BaSrFe4O8 (P-31m) by r2SCAN+U -> electron density of states mass 32 m_e, effective density of conduction states at 300 K 4.6e+21 per cm³, distance to the next conduction band of its spin 0.00 eV, hole mass 4.8 m_e, hole density of states mass 9.7 m_e, effective density of valence states at 300 K 7.5e+20 per cm³
AgIn5Ga4 (P4/mmm) by DFT-r2SCAN -> interband ε2 (0.5 eV) 217, interband ε2 (0.75 eV) 91, interband ε2 (1 eV) 66, interband ε2 (1.25 eV) 44, interband ε2 (1.5 eV) 40, interband ε2 (2 eV) 17
zinc-blende indium phosphide (F-43m), phosphorus-site boron (B_P) by DD-RSH-CAM (remark: further charges may be stable) -> zero phonon line (hole capture at charge -2) 0.85 eV, relaxation energy (hole capture at charge -2) 0.19 eV, mean phonon energy (hole capture at charge -2) 31 meV, lower bound on the Huang Rhys factor (hole capture at charge -2) 6.3, classical barrier to nonradiative capture (hole capture at charge -2) 0.56 eV, emission peak if radiative (hole capture at charge -2) 0.66 eV
Sc2Ir5Sn (Pbam) by DFT-r2SCAN -> states at Fermi level with spin-orbit coupling 0.43 per eV per atom
Cs2Gd6N2Te7 (C2/m), at 600 kelvin by r2SCAN+rVV10 -> lattice thermal conductivity within one 100 nm grain (a) 0.29 W/(m K), lattice thermal conductivity within one 100 nm grain (b) 0.87 W/(m K), lattice thermal conductivity within one 100 nm grain (c) 0.32 W/(m K)
Nb3Mo3SnGe (R3), (10-14) surface by DFT-r2SCAN -> surface energy 2.42 J/m2
ZnBeTe2 (Pmc21) by r2SCAN+rVV10 -> electron density of states mass 0.48 m_e, effective density of conduction states at 300 K 8.2e+18 per cm³, distance to the next conduction band 0.17 eV, hole mass 0.51 m_e, hole density of states mass 0.63 m_e, effective density of valence states at 300 K 1.2e+19 per cm³
CsTlCoCl4 (P21/m) by r2SCAN+U+rVV10 -> field gradient Vzz (Cs) 2.88 ×10²¹ V/m², field gradient's asymmetry (Cs) 0.34, quadrupole coupling size (Cs) 0.239 MHz, highest NQR line (Cs) 0.051 MHz, field gradient Vzz (Tl) 7.93 ×10²¹ V/m², field gradient's asymmetry (Tl) 0.57
double perovskite strontium aluminum niobate, niobium-site palladium (Pd_Nb), site fraction 1/4 by r2SCAN+rVV10 (remark: doubtful: the moment doesn't fit the electron count, so bands are partly filled on this k-mesh) -> net spin moment of the cell 0.863 μB, largest spin moment on one atom 0.131 μB
CaMnSe2 (R-3m), at 300 K by DFT-r2SCAN -> lattice thermal conductivity within one 100 nm grain (a) 2.2 W/(m K), lattice thermal conductivity within one 100 nm grain (b) 2.2 W/(m K), lattice thermal conductivity within one 100 nm grain (c) 2.4 W/(m K)
tetragonal WO3(001) with a cubic HfB12(100) overlayer by r2SCAN+rVV10 -> shortest distance across 1.97 Å, interface dipole -2.05 eV
YbH2P2O7 (C2/c) by DFT-r2SCAN -> interband onset 2.48 eV, sunlight absorbed by an opaque piece 93 %, daylight through a 10 nm film 93 %, width of hyperbolic range 0.00 eV, mean interband ε2 from 800 to 2500 nm 0.06